Within PBEsol, Sc10As3Te3 [P-62m] is found to have a unit cell volume of 324.3 Å³, a number of formula units Z of 1 and a volume per atom of 20.27 Å³. Within PET-OMAD-S (machine-learned potential), SrPbW2O8 [I-4] is found to have a conventional cell volume (Z = 2) of 351.3 Å³ and a volume per atom of 14.64 Å³. Within SevenNet-0 (machine-learned potential), Ti3Cu [Pm-3m] is found to have a cell volume (4 atoms) of 62.70 Å³. Within LDA, NaCaBi [F-43m] is found to have a volume of the conventional unit cell (12 atoms) of 390.9 Å³ and a volume per atom of 32.57 Å³. In2GaAs3 [C2/m] was studied in PET-MAD-S 1.6 (machine-learned potential), where its volume of the conventional unit cell (24 atoms) equals 542.0 Å³. ThGe [Fm-3m] was studied in PBEsol, where its unit-cell volume equals 217.4 Å³ and its number of formula units Z equals 4. Cs2RbTa3O6(BO3)2 [Amm2] was studied in r2SCAN, where its volume of the conventional unit cell equals 549.2 Å³ and its number of atoms in the cell equals 40. Mg2LaYPd2Si4 [C222] was studied in PET-OMAD-S (machine-learned potential), where its volume of the conventional unit cell (20 atoms) equals 363.5 Å³.